Formula	Space group	Case	Method	Result
ordered Cd₀.₅Zn₀.₅Sc₂O₄	#216	-	HSE06	calculated bandgap 4.75 eV
hexagonal close-packed magnesium	-	under biaxial strain of +4.5% in the (101̄0) plane, other dimensions fixed	PBE+rVV10L	D(E) averaged from about 0.2 eV below to about 0.2 eV above E_F 0.449 states/eV per atom; unscreened plasma energy averaged over polarisation directions 7.837 eV; ρ × λ (directional average) 9.569 10⁻¹⁶ Ω m²; direction-averaged in-plane stress σ_ip (positive for tension) 2.882 GPa
Hg₂Ti₂C	#164	-	r²SCAN	ρ 10.48 g/cc; atomization energy per atom 4.14 eV per atom; N(E_F) 0.403 per eV per atom
lutetium iodide (LuI₃)	#194	-	r²SCAN+D4	closest approach in energy of the top valence band to the next lower band around the VBM 0.15 eV; m_h* along the lightest direction 0.78 mₑ; maximum eigenvalue of the hole effective-mass tensor 8.34 mₑ; separation ΔE between the top valence band and the next lower band at the hole band edge 0.72 eV; limited DOS effective mass of electrons 1.00 mₑ
Ni₄O₅	#12	-	r²SCAN	ρ 6.06 g/cc; atomization energy per atom 4.72 eV per atom; N(E_F) 0.30 per eV per atom
SrAgPb	P-6m2	-	r²SCAN	modulus of elasticity in shear 25 GPa; elastic modulus (E) 62 GPa
β-InSe	P63/mmc	sheet, 1 layer	r²SCAN+rVV10	energy of cleavage 0.24 J m⁻²
SnGa₂Li	#225	-	PET-OMat-S (machine-learned potential)	frequency of the lowest Γ-point optical mode (negative values denote imaginary frequencies) 83.78 cm^-1